compound; space group; method; CIELAB a* − b*
tetragonal Al2 Ge5 Ir2 Os1; No. 139; r²SCAN; 6.0